Calculated properties

MnAuBi₃ (P2₁/m) by r2SCAN => volume of the conventional unit cell 272.9 Å³, number of atoms in the cell 10, volume per atom 27.29 Å³
CuGaGe (P4/nmm) by optB86b-vdW => volume of the conventional unit cell 100.4 Å³, number of atoms in the cell 6
WTi₂S₂Se₄ (P3m1) by r²SCAN+D3(BJ) => volume of the unit cell (Z = 1) 190.0 Å³
La₄RhSn₄ (C2/m) by r2SCAN => unit cell volume (Z = 4) 1063 Å³
NaCd2InTe4 (I-42m) by HSE06 => volume of the unit cell 591.0 Å³, number of formula units Z 2
Fe2O(PO4) (I41md) by HSE06 => unit-cell volume 358.4 Å³, number of formula units Z 4
ordered Al₀.₅In₀.₅P₀.₂₅As₀.₂₅Sb₀.₅ (Fmm2) by MACE-MPA-0 (machine-learned potential) => unit cell volume (32 atoms) 911.5 Å³
K4BrCl3 (Imm2) by PBEsol => volume of the unit cell 625.6 Å³, number of formula units Z 2